First-principles data

Calculations on YMn2Se4 (space group Cmcm) with r2SCAN meta-GGA yield an EFG Vzz (Y) of 6.70 ×10²¹ V/m², an Y-site field-gradient asymmetry parameter of 0.77, an EFG Vzz (Mn) of -3.40 ×10²¹ V/m², a Mn-site field-gradient asymmetry parameter of 0.11, a magnitude of the Mn quadrupole coupling constant of 27.1 MHz and a highest ν_NQR(Mn) of 8.12 MHz.

With r2SCAN meta-GGA, we obtain for O6SnTa2 (space group C2/m, no. 12) an EFG Vzz (Sn) of 3.92 ×10²¹ V/m², a Sn-site field-gradient asymmetry parameter of 0.21, an EFG Vzz (Ta) of -14.0 ×10²¹ V/m², a Ta-site field-gradient asymmetry parameter of 0.22, a magnitude of the Ta quadrupole coupling constant of 1072 MHz and a highest ν_NQR(Ta) of 229 MHz.

Calculations on Ba2CaO6Ta (space group C2/m, no. 12) with r2SCAN meta-GGA yield an EFG Vzz (Ba) of -2.51 ×10²¹ V/m², a Ba-site field-gradient asymmetry parameter of 0.49, a magnitude of the Ba quadrupole coupling constant of 14.4 MHz, a highest ν_NQR(Ba) of 7.46 MHz, an EFG Vzz (Ca) of -0.40 ×10²¹ V/m² and a Ca-site field-gradient asymmetry parameter of 0.45.

With r2SCAN meta-GGA, we obtain for Ga3Ge2PtY3 (space group P-62m, no. 189) an EFG Vzz (Y) of -1.58 ×10²¹ V/m², an EFG Vzz (Ga) of -6.76 ×10²¹ V/m², a Ga-site field-gradient asymmetry parameter of 0.08, a magnitude of the Ga quadrupole coupling constant of 28.0 MHz and a highest ν_NQR(Ga) of 14.0 MHz.